Crystal, Symmetry, Theory, Result
Li4BiTa2SbO12, Pc, r2SCAN+rVV10, density 7.16 g/cm^3; formation energy with respect to competing phases 18 meV atom⁻¹; cohesive energy of the solid 5.41 eV/atom
In₄BiSb₃, P-43m, r²SCAN, density 5.954 g/cm^3; average nearest-neighbor distance 2.854 Å; cell parameter a 6.606 Å; average distance d_avg from Sb to the 4 nearest atoms 2.848 Å; average distance d_avg from Bi to the 4 nearest atoms 2.898 Å